Crystal  Space group  Functional  Result
NaMn<sub>2</sub>AsTe  I4mm  r²SCAN  unit cell volume (Z = 2) 248.9 Å³
CsK5H4F2  C2/m  r2SCAN+D3(BJ)-ATM+SOC  cell volume V (24 atoms) 527.0 Å³
UTaO<sub>4</sub>  R-3m  r2SCAN+U  volume of the unit cell (hexagonal axes) 217.1 Å³; number of formula units Z 3
AgAl<sub>2</sub>PSe<sub>2</sub>  I-4m2  r2SCAN+rVV10  volume of the unit cell 275.3 Å³; number of atoms in the cell 12